Computed values

Compound	Space group	Functional	Result
Fr2MnBr6	Fm-3m	r²SCAN+U+rVV10	cell volume V 1226 Å³; number of atoms in the cell 36
Mo3Al2Si4	#21	DFT (r2SCAN)	unit-cell volume 250.2 Å³; number of atoms in the cell 18